crystal; space group; theory; lightness (L*); CIELAB a*; b* value; CIELAB chroma C*
YIrSi; Pnma; DFT-r2SCAN; 71; -2; 0.00; 2
Ta4IrC2; Cmcm, No. 63; DFT-r2SCAN; 78; -2; 4; 5
Sr2Au4ZnIn3; P-4m2, No. 115; DFT-r2SCAN; 87; 0.00; 3; 3
Tm4Os7Ge6; Im-3m; DFT-r2SCAN; 73; -1; 3; 3
Y4RhAl12; Im-3m, No. 229; DFT-r2SCAN; 80; -1; -1; 1
BaMgPdAu; R3m, No. 160; DFT-r2SCAN; 79; 0.00; 10; 10
LaScCu10; Pmmm, No. 47; DFT-r2SCAN; 77; 3; 4; 5
Mg6AlBi; Amm2; DFT-r2SCAN; 92; -1; -1; 1
ZrRuRhPt; Pmmm, No. 47; DFT-r2SCAN; 77; 2; -4; 4
W2MoAl4Ge2; C2, No. 5; DFT-r2SCAN; 72; 2; 0.00; 2
La2In3Sn3; Pmmm, No. 47; DFT-r2SCAN; 87; 1; 5; 5
MgPtZn; Cmcm, No. 63; DFT-r2SCAN; 87; 1; 11; 11
Ru2AlP; Cmcm, No. 63; DFT-r2SCAN; 74; 1; 6; 7
LaRuGa; C2/m, No. 12; DFT-r2SCAN; 76; -2; 3; 3
MgAg2Ga2; I4/mmm, No. 139; DFT-r2SCAN; 89; 1; -2; 2
La3Ni2Cu2Ge2Si2; Immm, No. 71; DFT-r2SCAN; 72; 1; 1; 1
Ca3LaZn8; P3m1; DFT-r2SCAN; 86; 1; 0.00; 1
MgHf3Zn4; Pmmm, No. 47; DFT-r2SCAN; 79; 0.00; 0.00; 0.00
BaAu2As2; P21/m, No. 11; DFT-r2SCAN; 71; 2; 3; 3
Pd6ZnSb; P4/mmm, No. 123; DFT-r2SCAN; 83; 4; 0.00; 4
La6CoNiAg2; R-3; DFT-r2SCAN; 79; 0.00; 8; 8
ScMgIr2Ga2; P-3m1, No. 164; DFT-r2SCAN; 79; 0.00; 7; 7
Ca2Pd3Au3; Pmmm; DFT-r2SCAN; 76; 4; 2; 4
Sc2Zn3In3; P-6m2, No. 187; DFT-r2SCAN; 82; 0.00; 6; 6